First-principles data

* CdSb₂ (I4₁22, no. 98), Si_Sb defect, substituted fraction x = 1/16: HSE theoretical widest gap near the Fermi level 0.425 eV, theoretical gap between filled and empty levels 0.000 eV
* MgCN2 (R-3m), Se substituting for N, 1 in 32: GGA-PBEsol theoretical widest gap near the Fermi level 2.972 eV, theoretical gap between filled and empty levels 0.000 eV
* nickel(II) tungstate (NiWO₄) (P2/c, no. 13), Fe_Ni defect, substituted fraction x = 1/4: GGA-PBEsol theoretical widest gap near the Fermi level 0.292 eV, theoretical gap between filled and empty levels 0.000 eV [observed: undoped NiWO4 (wolframite, P2/c): band gap = 2.97 eV]
* TaAg₃Se₂Te₂ (Cmm2, no. 35), Br_Te defect, substituted fraction x = 1/8: HSE theoretical widest gap near the Fermi level 1.035 eV, theoretical gap between filled and empty levels 1.029 eV, net spin moment of the cell 1 μB, largest spin moment on one atom 0.531 μB
* GaIn₄ScN₆ (P3, no. 143): GGA-PBEsol theoretical widest gap near the Fermi level 0.874 eV, theoretical gap between filled and empty levels 0.874 eV
* GaCd₂AgS₂Se₂ (Cm, no. 8), Te_Se defect (next to 3 Cd and 1 Ga), substituted fraction x = 1/8: DSH theoretical widest gap near the Fermi level 1.180 eV, theoretical gap between filled and empty levels 1.180 eV
* ScSbTe₃ (Pnma, no. 62), Y_Sc defect, 25% Y doping: HSE theoretical widest gap near the Fermi level 1.139 eV, theoretical gap between filled and empty levels 1.139 eV
* InGa3Al3As7 (R3m), neutral As-on-Al antisite (site 3 of 3), 42-atom cell: r²SCAN theoretical widest gap near the Fermi level 0.208 eV, theoretical gap between filled and empty levels 0.208 eV
* ordered Sn₀.₂₅Ge₀.₇₅O₂ (Pmmm, no. 47), P_O defect (site 3 of 4), substituted fraction x = 1/32: r²SCAN theoretical widest gap near the Fermi level 0.568 eV, theoretical gap between filled and empty levels 0.000 eV
* Ga2TeS, sheet: HISS theoretical widest gap near the Fermi level 2.053 eV, theoretical gap between filled and empty levels 2.053 eV
* anatase titania, P_Ti defect, substituted fraction x = 1/10: DD-RSH-CAM (remark: doubtful: the moment doesn't fit the electron count, so bands are partly filled on this k-mesh) theoretical widest gap near the Fermi level 3.658 eV, theoretical gap between filled and empty levels 0.000 eV, net spin moment of the cell 0.750 μB, largest spin moment on one atom 0.246 μB [observed: undoped TiO2 (anatase, I41/amd): band gap = 3.2 eV (bulk)]
* HgLi₂Br₄ (P-42m, no. 111), Ga_Hg defect, substituted fraction x = 1/4: r²SCAN theoretical widest gap near the Fermi level 2.372 eV, theoretical gap between filled and empty levels 0.000 eV